Computed values

At the PBEsol level, TiTaV2Ge2 (titanium tantalum vanadium germanide) in P4mm, no. 99 shows a cell volume V of 88.59 Å³ and a number of atoms in the cell of 6.
At the PBE level, Co3Ni3Cd2C2 (cobalt nickel cadmium carbide) in P4mm, no. 99 shows a unit-cell volume of 113.4 Å³ and a number of atoms in the cell of 10.
At the revTPSS level, intermetallic Sr2CuAl7 in P-4m2, no. 115 shows a unit cell volume (Z = 1) of 209.2 Å³.
At the r2SCAN level, intermetallic Ba3Mg7Sn4 in C2/m, no. 12 shows a unit cell volume (Z = 2) of 821.5 Å³ and a volume per atom of 29.34 Å³.
According to r2SCAN, intermetallic La4NiGa in P21/m, no. 11 has a unit cell volume of 360.0 Å³ and a number of formula units Z of 2.
At the MS0 level, intermetallic WMoPtAl9 in P312, no. 149 shows a conventional cell volume (12 atoms) of 180.6 Å³.
According to LAK, intermetallic RuCoAl2 in P4/mmm, no. 123 has a unit cell volume (Z = 1) of 50.63 Å³ and a volume per atom of 12.66 Å³.
According to r²SCAN+U, Ca5VO6 (calcium vanadium oxide) in C2/m, no. 12 has a unit-cell volume of 313.2 Å³ and a number of formula units Z of 2.
According to r2SCAN, Pd6SnSb2 in P-62m has a unit cell volume of 154.7 Å³ and a number of atoms in the cell of 9.
According to vdW-DF3-opt1, Au4TeSe in P4mm, no. 99 has a unit cell volume of 148.6 Å³, a number of formula units Z of 1 and a volume per atom of 24.77 Å³.
According to r2SCAN, Ca3SiO in Pnma, no. 62 has a volume of the conventional unit cell of 418.0 Å³ and a number of atoms in the cell of 20.
According to RPBE, eta-AuSn4 in Ccce has a unit-cell volume of 543.6 Å³ and a number of formula units Z of 4.